First-principles data

Al4P3As in Amm2 by PET-MAD-S 1.6 (machine-learned potential) => unit-cell volume (16 atoms) 337.6 Å³
Cd2Al2SiGeO8F2 in C2 by PBEsol => volume of the conventional unit cell 350.1 Å³, number of atoms in the cell 32, volume per atom 10.94 Å³
Au$_2$NaPSe$_4$ in #23 by r2SCAN+rVV10 => cell volume (Z = 2) 402.2 Å³
GaCuGe in #216 by r2SCAN => conventional cell volume 195.2 Å³, number of formula units Z 4, volume per atom 16.27 Å³